According to DFT-PBEsol, KHCl2 (R-3m) (lattice parameters set to TlHCl2 values) has a static permittivity of 8.3. According to r2SCAN+rVV10 with HSE06 band edges, the P_{Se} defect in RbBSe3 (P21/c) (4e site (0.44, 0.68, 0.68)) has an emission width at 300 K (electron capture at charge 0) of 0.56 eV. According to DFT-HSE06, MnAs2O6 (P-31m) has a calculated band gap of 3.72 eV. According to HSE06+SOC, electrons in natisite-type TiLi2SiO5 has a highest power factor over relaxation time (300 K) of 12 ×10¹⁰ W/(m K² s), a highest power factor over relaxation time (600 K) of 22 ×10¹⁰ W/(m K² s) and a highest power factor over relaxation time (900 K) of 22 ×10¹⁰ W/(m K² s). At the HSE06+SOC level, electrons in chalcopyrite CuBSe2 (I-42d) shows a highest power factor over relaxation time (300 K) of 10 ×10¹⁰ W/(m K² s), a highest power factor over relaxation time (600 K) of 31 ×10¹⁰ W/(m K² s) and a highest power factor over relaxation time (900 K) of 58 ×10¹⁰ W/(m K² s). According to DFT-r2SCAN, berthierite (FeSb2S4) (T = 300 K) has a frequency below which heat is carried (50%) of 35 cm-1 and a frequency below which heat is carried (90%) of 94 cm-1. According to DFT-HSE06, BaGeO3 (C2/c) has a calculated least direct gap of 5.28 eV and a calculated band gap with spin-orbit coupling of 5.16 eV. At the DFT-r2SCAN level, La5YMg2 (I4/mmm) shows a nearest neighbours (La–La) of 3.53 Å, a nearest neighbours (La–Mg) of 3.53 Å and a nearest neighbours (La–Y) of 3.53 Å. At the DFT-r2SCAN level, La2HfPt3Ge4 (P-4m2) shows a permittivity at 633 nm (ε1) of 1.5 and a permittivity at 633 nm (ε2) of 20. At the r2SCAN+rVV10 level, baddeleyite-type HfO2 (−111) with a Pd (001) overlayer shows a spacing of 1.62 Å. At the DFT-r2SCAN level, MgGeP2 (I-42d) shows an electronic permittivity by r2SCAN of 8.35. At the DFT-r2SCAN level, β-GaO2H shows a rms displacement along one axis at 0 K (Ga) of 0.036 Å, a rms displacement along one axis at 0 K (O) of 0.051 Å and a rms displacement along one axis at 0 K (H) of 0.113 Å. According to DFT-r2SCAN, the (0001) facet of platinum boride (PtB) (P-3m1) has a work function of 4.69 eV. At the DFT-HSE06 level, the Pd_{Cu} defect in niobium copper silicide (Nb5Cu4Si4) (I4/m) (substitution level 1/12) shows a density of states within about 0.4 eV of the Fermi level of 0.267 states/eV per atom. According to r2SCAN+U, BaNiCo2F8 (P-1) has a bulk over shear modulus of 2.23, a longitudinal sound speed of 4.41 km/s, a transverse sound speed of 2.34 km/s, a mean sound speed of 2.61 km/s, a Debye temperature of 322 K and a minimum lattice thermal conductivity of 0.87 W/(m K). According to DFT-r2SCAN, Ruddlesden-Popper SnBa2O4 has a hole mass (in the ab plane) of 2.7 m_e and a hole mass (along c) of 1.7 m_e.